First-principles data

Within PBEsol+DMFT at 600 K with a fixed double counting, SrLaFe4Si4 (P4/mmm) (double counting: fixed, bands: pbesol, kelvin: 600) is found to have a magnetic-ion contribution to the states at the poorer edge of the DMFT gap (0 if there is no gap or a wide band sets it) of 0.00 %. Sc4InC2S (P-6m2) was studied in r²SCAN, where its principal EFG component V_zz at the In site equals -33.0 ×10²¹ V/m², its electric field gradient asymmetry η at the indium nucleus equals 0.00, its In quadrupolar coupling constant C_Q (absolute value) equals 616 MHz, its frequency of the uppermost In NQR line equals 103 MHz, its principal EFG component V_zz at the C site equals 0.41 ×10²¹ V/m² and its electric field gradient asymmetry η at the carbon nucleus equals 0.00. Within r²SCAN, Hf3C2 (R-3m) is found to have a first-neighbor distance r(Hf–C) of 2.24 Å. RbK2TbV2O8 (P-3m1) was studied in r²SCAN (remark: 4f levels left out), where its pressure derivative of the band gap equals 6.9 meV/GPa, its calculated ∂E_g/∂(ln V) equals -0.34 eV, its calculated slope of the minimum direct gap vs. ln(V/V_0) equals -0.33 eV and its bulk modulus equals 49.3 GPa. KPb2UBr8 (P2/m) was studied in HSE06, where its calculated electronic band gap equals 2.20 eV. Within r²SCAN, MoRu2Zn (P4/mmm) is found to have an average partial charge on molybdenum by Bader partitioning of 0.83 e, an average partial charge on ruthenium by Bader partitioning of -0.56 e and an average partial charge on zinc by Bader partitioning of 0.29 e. Pd5Cu4Au (P4/mmm) was studied in r²SCAN, where its CIE L* equals 82, its a* value equals 1, its CIELAB b* equals 4 and its CIELAB chroma C* equals 4. Mg2STe (R3m) was studied in HSE06, where its wavenumber of the lowest-lying optical phonon at the Brillouin zone centre (negative if imaginary) equals 31.37 1/cm. Within r²SCAN, CuScSnS3 (Pnma) is found to have a Sc quadrupolar coupling constant C_Q (absolute value) of 3.81 MHz, a frequency of the uppermost Sc NQR line of 0.763 MHz, a principal EFG component V_zz at the Sn site of -12.8 ×10²¹ V/m² and an electric field gradient asymmetry η at the tin nucleus of 0.86. Within r²SCAN, LaCu2InO4 (P-3m1) is found to have an electron band mass of 0.48 m0. F on Te's site in AgAlTe2 (I-42d) was studied in r2SCAN+rVV10 with HSE06 band edges, where its luminescence band width at room temperature for capture of a hole by the defect with charge 0 equals 0.46 eV. Within r2SCAN+U, Ba2MnTeO6 (Fm-3m) is found to have a magnetic moment of 0.00 μ_B/atom.